MnTi₃Sb₂(PO₄)₆ (P1) / r2SCAN+U / effective density of valence states at 300 K: 6.7e+20 per cm³ / distance to the next valence band of its spin: 0.02 eV / distance to the valence top of the other spin: 1.53 eV
NaYb₂OsO₆ (Pmn2₁) / r²SCAN / effective density of valence states at 300 K: 2.3e+20 per cm³ / distance to the next valence band of its spin: 0.00 eV / distance to the valence top of the other spin: 0.92 eV
LiV(HPO₄)₂ (P2₁2₁2) / r2SCAN+U / effective density of valence states at 300 K: 7.2e+19 per cm³ / distance to the next valence band of its spin: 0.13 eV / distance to the valence top of the other spin: 1.62 eV
LaCoB₅O₁₀ (P2₁/c) / r2SCAN+U / effective density of valence states at 300 K: 1e+21 per cm³ / distance to the next valence band of its spin: 0.00 eV / distance to the valence top of the other spin: 0.18 eV
CrC₃N₃H₆S₆ (R3̄) / r2SCAN+rVV10 / effective density of valence states at 300 K: 1.7e+20 per cm³ / distance to the next valence band of its spin: 0.00 eV / distance to the valence top of the other spin: 0.53 eV
ilmenite-type NiMnO3 (R-3) / r2SCAN+U / effective density of valence states at 300 K: 4.8e+20 per cm³ / distance to the next valence band of its spin: 0.00 eV / distance to the valence top of the other spin: 0.08 eV
GdCuW₂O₈ (P1̄) / r²SCAN / effective density of valence states at 300 K: 1.2e+21 per cm³ / distance to the next valence band of its spin: 0.00 eV / distance to the valence top of the other spin: 0.00 eV
TlCuPuS3 (Cmcm) / r²SCAN / effective density of valence states at 300 K: 1.7e+20 per cm³ / distance to the next valence band of its spin: 0.06 eV / distance to the valence top of the other spin: 0.24 eV